First-principles data

compound	symmetry	functional	remark	result
ordered Sn0.5Ge0.5Pb2	P3m1	PET-OMAD-S (machine-learned potential)	-	unit cell volume 442.7 Å³; number of atoms in the cell 12; volume per atom 36.89 Å³
rock-salt NbC	Fm-3m	GGA-PBE	-	volume of the unit cell (8 atoms) 91.01 Å³
wurtzite CdO	-	r²SCAN	-	volume of the unit cell (4 atoms) 65.79 Å³
CdZn2SeTe2	P3m1	GGA-PBEsol	-	cell volume 168.3 Å³; number of formula units Z 1; volume per atom 28.06 Å³
KGdCuWO6	P21	HSE	-	conventional cell volume 266.4 Å³; number of atoms in the cell 20; volume per atom 13.32 Å³
BaCdSb2	Imm2	r2SCAN+rVV10	-	volume of the unit cell 511.7 Å³; number of atoms in the cell 16
PdInBi	P63mc	AM05	-	unit cell volume 143.1 Å³; number of formula units Z 2
rhombohedral Sb	-	PET-OMAD-S (machine-learned potential)	-	unit-cell volume (hexagonal axes) 178.6 Å³; number of atoms in the cell 6
Cu2CdSnSe4	Pmm2	GGA-PBEsol	-	unit cell volume 193.3 Å³; number of formula units Z 1
Ba2TiSnO6	Fm-3m	rigid-ion Morse (force field)	-	volume of the unit cell (40 atoms) 536.0 Å³
SnCuP	P-62m	GGA-PBEsol	-	cell volume V 155.8 Å³; number of formula units Z 3
ZrPt5Ag2	I4/mmm	LDA	-	unit cell volume (Z = 2) 248.7 Å³
Hf4CN	I-4m2	PET-OMAD-S (machine-learned potential)	-	cell volume (12 atoms) 189.7 Å³
SnPbGeTe3	Cc	r²SCAN	-	unit-cell volume (24 atoms) 782.9 Å³
Ag2TeS3	Cc	r2SCANh	-	conventional cell volume 569.8 Å³; number of formula units Z 4
Cs6FeMo2O10	P-1	r2SCAN+U	-	volume of the conventional unit cell (38 atoms) 1010 Å³
Au3Ge	I4/mmm	GGA-PBEsol	-	cell volume V 137.6 Å³; number of formula units Z 2
LaAu8Bi3	R3m	r²SCAN	-	cell volume V (hexagonal axes) 787.7 Å³; number of formula units Z 3; volume per atom 21.88 Å³
MnPt7Si2	I4/mmm	GGA-PBEsol	not the ground state	cell volume V (Z = 2) 300.4 Å³
ZrW2Se8	P-3m1	PET-OMat-S+D3(BJ) (machine-learned potential)	-	cell volume 309.6 Å³; number of atoms in the cell 11
Rh3PtAl4	P4/mmm	r²SCAN	-	unit cell volume (8 atoms) 108.2 Å³
GeSc2SeTe3	Imm2	GGA-PBEsol	-	unit cell volume 375.3 Å³; number of atoms in the cell 14
LiLa3Bi5	P63/mcm	LDA	-	unit cell volume (Z = 2) 508.0 Å³; volume per atom 28.22 Å³
YScO3	P3m1	SevenNet-l3i5+D3(BJ) (machine-learned potential)	-	unit cell volume 61.85 Å³; number of atoms in the cell 5
Pb2Lu5Ta17O54	P1	r2SCANh	-	unit cell volume 950.8 Å³; number of atoms in the cell 78; volume per atom 12.19 Å³
InFBrI	R3m	rVV10	-	unit-cell volume (hexagonal axes) 305.7 Å³; number of atoms in the cell 12
Nb3Mo4Cu	I4/mmm	HSE12	-	unit cell volume 254.3 Å³; number of formula units Z 2
CoCuGeSi	Pmc21	GGA-PBEsol	-	cell volume (Z = 2) 102.9 Å³
Y3ZnC	Cmcm	r²SCAN	-	unit cell volume 457.2 Å³; number of formula units Z 4
Y4S3O4	Amm2	MACE-MPA-0 (machine-learned potential)	-	volume of the unit cell (22 atoms) 383.1 Å³
Nb5TiCN5	P3m1	GGA-PBEsol	-	volume of the conventional unit cell (12 atoms) 126.8 Å³
Y3Mg3CuGa2	P-62m	r²SCAN	-	unit cell volume 198.6 Å³; number of formula units Z 1